DFT results

* 1L-MoSTe/1L-MoSe₂: r2SCAN+rVV10 binding energy 17.86 meV/Å², spacing 3.733 Å, interface dipole -0.118 eV